Al-site C adjacent to Al-site Ti (CAl–TiAl) in sapphire (Al2O3) was studied in r2SCAN (remark: C_Al–Ti_Al(-1) has rearranged away from the named sites), where its metastable trap level E_t − E_v (-/2-) equals 5.04 eV.
Within HSE06, Si-site Al adjacent to N-site O (AlSi–ON) in β-Si3N4 (remark: the host may rearrange around Al_Si–O_N(-2)) is found to have a metastable trap level E_t − E_v (-/2-) of 4.16 eV and a metastable trap depth E_c − E_t (-/2-) of 1.61 eV.
Si-site Be adjacent to interstitial F (Be_Si–F_i) in 4H-SiC (space group P6_3mc, hexagonal) was studied in r2SCAN (remark: Be_Si–F_i can rearrange into a lower defect), where its metastable trap level E_t − E_v (2-/3-) equals 2.06 eV.
Hf-site Sc adjacent to Hf-site Ta (ScHf–TaHf) in ferroelectric orthorhombic HfO2 was studied in HSE06 (remark: some electrons of Sc_Hf–Ta_Hf(-6) may be the host's own; Sc_Hf–Ta_Hf(-6) may not be converged), where its metastable trap level E_t − E_v (6-/7-) equals 5.98 eV and its metastable trap depth E_c − E_t (6-/7-) equals 0.10 eV.
Within HSE06, F on O's site next to a vacancy of Be in wurtzite BeO (space group P63mc) is found to have a metastable trap level E_t − E_v (2-/3-) of 8.37 eV and a metastable trap depth E_c − E_t (2-/3-) of 1.21 eV.
O-site S adjacent to interstitial H (S_O–H_i) in monoclinic Ga2O3 was studied in r2SCAN, where its metastable trap level E_t − E_v (4+/3+) equals -0.46 eV, its metastable trap level E_t − E_v (3+/2+) equals 0.68 eV and its metastable trap level E_t − E_v (2+/+) equals 0.07 eV.
O-site C adjacent to Zr-site Si (CO–SiZr) in monoclinic ZrO2 (space group P2_1/c, monoclinic) was studied in HSE06, where its metastable trap level E_t − E_v (-/2-) equals 3.24 eV and its metastable trap depth E_c − E_t (-/2-) equals 1.97 eV.
N-site O adjacent to Al-site Si (ON–SiAl) in wurtzite AlN was studied in HSE06, where its metastable trap level E_t − E_v (2+/+) equals 4.01 eV, its metastable trap depth E_c − E_t (2+/+) equals 1.59 eV, its metastable trap level E_t − E_v (+/0) equals 3.63 eV and its metastable trap depth E_c − E_t (+/0) equals 1.97 eV.
Within HSE06, N-site P adjacent to N-site P (PN–PN) in alpha-GaN is found to have a metastable trap level E_t − E_v (2+/+) of 0.86 eV, a metastable trap depth E_c − E_t (2+/+) of 2.34 eV, a metastable trap level E_t − E_v (+/0) of 0.82 eV and a metastable trap depth E_c − E_t (+/0) of 2.38 eV.
Hf-site W adjacent to a Zr-site vacancy (WHf–VZr) in ordered Hf0.5Zr0.5O2 (space group Pc, monoclinic) (ordered alloy) was studied in HSE06 (remark: a level of W_Hf–v_Zr may be missing), where its metastable trap level E_t − E_v (0/-) equals 1.80 eV, its metastable trap depth E_c − E_t (0/-) equals 3.78 eV, its metastable trap level E_t − E_v (-/2-) equals 1.46 eV, its metastable trap depth E_c − E_t (-/2-) equals 4.12 eV, its metastable trap level E_t − E_v (4-/5-) equals 5.46 eV and its metastable trap depth E_c − E_t (4-/5-) equals 0.13 eV.
Within HSE06, Ga on Mg's site in MgO (space group Fm-3m) is found to have a metastable trap level E_t − E_v (+/0) of 5.91 eV, a metastable trap depth E_c − E_t (+/0) of 0.63 eV, a metastable trap level E_t − E_v (0/-) of 5.45 eV and a metastable trap depth E_c − E_t (0/-) of 1.09 eV.
As-site N adjacent to As-site O (NAs–OAs) in zinc-blende GaAs (space group F-43m, cubic) was studied in HSE06, where its metastable trap level E_t − E_v (+/0) equals 0.92 eV and its metastable trap depth E_c − E_t (+/0) equals 0.43 eV.
Within r2SCAN, Sc-site Mg adjacent to Sc-site Si (MgSc–SiSc) in bixbyite Sc2O3 is found to have a metastable trap level E_t − E_v (0/-) of 4.54 eV and a metastable trap level E_t − E_v (-/2-) of 4.39 eV.
Within PBE0, O-site N adjacent to La-site Zr (NO–ZrLa) in A-type La2O3 is found to have a metastable trap level E_t − E_v (4+/3+) of 1.93 eV, a metastable trap level E_t − E_v (3+/2+) of 2.47 eV, a metastable trap level E_t − E_v (0/-) of 5.33 eV and a metastable trap level E_t − E_v (-/2-) of 5.30 eV.
Within r2SCAN, Ti-site Al adjacent to O-site N (AlTi–NO) in anatase TiO2 (space group I4_1/amd, tetragonal) is found to have a metastable trap level E_t − E_v (5+/4+) of 0.29 eV, a metastable trap level E_t − E_v (4+/3+) of 1.59 eV, a metastable trap level E_t − E_v (3+/2+) of 1.64 eV, a metastable trap level E_t − E_v (2+/+) of 1.20 eV and a metastable trap level E_t − E_v (-/2-) of 1.30 eV.
Within HSE06, S on O's site in bixbyite In2O3 (space group Ia-3) (remark: the host may rearrange around S_O(+6); S_O(+6) may not be converged) is found to have a metastable trap level E_t − E_v (6+/5+) of 1.49 eV and a metastable trap depth E_c − E_t (6+/5+) of 1.12 eV.
Within PBE0, antisite Si on the Hf sublattice adjacent to a Hf-site vacancy (SiHf–VHf) in zircon-type HfSiO4 (remark: Si_Hf–v_Hf(-4) may not be converged) is found to have a metastable trap level E_t − E_v (3-/4-) of 2.26 eV.
F on O's site next to a vacancy of O in rutile SnO2 (space group P42/mnm) was studied in HSE06, where its metastable trap level E_t − E_v (3+/2+) equals 2.12 eV, its metastable trap depth E_c − E_t (3+/2+) equals 0.72 eV, its metastable trap level E_t − E_v (2+/+) equals 1.84 eV and its metastable trap depth E_c − E_t (2+/+) equals 1.00 eV.
Within HSE06, O-site N adjacent to Y-site Si (NO–SiY) in cubic Y2O3 (space group Ia-3, cubic) is found to have a metastable trap level E_t − E_v (0/-) of 5.13 eV, a metastable trap depth E_c − E_t (0/-) of 0.53 eV, a metastable trap level E_t − E_v (-/2-) of 4.61 eV and a metastable trap depth E_c − E_t (-/2-) of 1.05 eV.
C on O's site next to interstitial Li in α-quartz SiO2 (space group P3221) was studied in r2SCAN (remark: C_O–Li_i(+1) is lower with its parts further apart), where its metastable trap level E_t − E_v (2+/+) equals -0.10 eV.
Within HSE06, Sn-site Ga adjacent to an O-site vacancy (GaSn–VO) in alpha-SnO is found to have a metastable trap level E_t − E_v (+/0) of 0.61 eV, a metastable trap depth E_c − E_t (+/0) of 0.00 eV, a metastable trap level E_t − E_v (0/-) of 0.47 eV and a metastable trap depth E_c − E_t (0/-) of 0.14 eV.
N on P's site next to a vacancy of P in zinc-blende GaP (space group F-43m) was studied in HSE06 (remark: N_P–v_P can rearrange into a lower defect), where its metastable trap level E_t − E_v (0/-) equals 1.03 eV, its metastable trap depth E_c − E_t (0/-) equals 1.21 eV, its metastable trap level E_t − E_v (-/2-) equals 2.00 eV and its metastable trap depth E_c − E_t (-/2-) equals 0.24 eV.
A substitutional Bi atom adjacent to interstitial Cl (Bi_Si–Cl_i) in diamond cubic Si (space group Fd-3m, cubic) was studied in r2SCAN (remark: Bi_Si–Cl_i(+2) is lower with its parts further apart), where its metastable trap level E_t − E_v (2+/+) equals 0.41 eV.